Computed values

- M'-lutetium orthotantalate [P2/c], O-site Cl (Cl_O), 4g site at (0.25, 0.08, 0.59): r²SCAN with HSE06 band edges (remark: further charges may be stable) (1+/0) donor level above the valence band 4.84 eV, (1+/0) donor level below the conduction band 0.92 eV
- monoclinic zirconium oxide, Zr-site Ga (Ga_Zr): PBE0 (remark: the host may rearrange around Ga_Zr(+1); the host may rearrange around Ga_Zr(+2)) (2+/1+) double donor level above the valence band 0.63 eV
- palladium diselenide (PdSe2) [P21/c], Se-site As (As_Se): DD-RSH-CAM (1+/0) donor level above the valence band 0.07 eV, (1+/0) donor level below the conduction band 1.00 eV, (0/1-) acceptor level above the valence band 0.42 eV, (0/1-) acceptor level below the conduction band 0.65 eV
- InAsSe3 [Cmc21], H in an interstitial position (H_i): HSE06 (1+/1-) transition level above the valence band 0.83 eV, (1+/1-) transition level below the conduction band 0.39 eV
- Wadsley–Roth Nb9O21(PO4) [I-4], Nb-site Mo (Mo_Nb), 8g site at (0.11, 0.22, -0.01): r²SCAN with HSE06 band edges (remark: further charges may be stable; By its imaginary polar vibration the perfect crystal would distort at 0 K, and these numbers are for the undistorted form) (1+/0) donor level above the valence band 2.91 eV
- amorphous InGaZnO (atomic ratio In:Ga:Zn:O = 14.3:14.3:14.3:57.1), Ga-site As (As_Ga), averaged over sites: r2SCAN (remark: the same calculation in HSE06 failed its lab check; a learned potential made the glass; only 3 of 6 sites gave a value) (0/1-) acceptor level above the valence band 2.88 eV
- RbDyO2 [R-3m], native Dy interstitial (Dy_i): r²SCAN with HSE06 band edges (remark: further charges may be stable; 4f levels left out) (3+/1+) transition level above the valence band 3.75 eV, (3+/1+) transition level below the conduction band 1.33 eV
- GaAl3O6 [P-1], native Ga interstitial (Ga_i): HSE06 (3+/1+) transition level above the valence band 3.67 eV, (3+/1+) transition level below the conduction band 2.13 eV